crystal  symmetry  method  remark  result
monoclinic Zr₅Te  C2/m  r2SCAN meta-GGA  -  Re ε_r at 633 nm wavelength -3.9; Im(ε) at 633 nm 24
tetragonal Ir₅Pt  P4/mmm  r2SCAN meta-GGA  -  DOS at the Fermi level (SOC included) 1.02 per eV per atom; E_coh with spin-orbit coupling 6.16 eV atom⁻¹
trigonal Zn₄CoO₅  P3m1  r²SCAN+U  -  G 40 GPa; E 111 GPa
monoclinic Ti₃GeO₈  P2  HSE06 hybrid DFT  without LO-TO splitting  ω_max(Γ) 832 cm^-1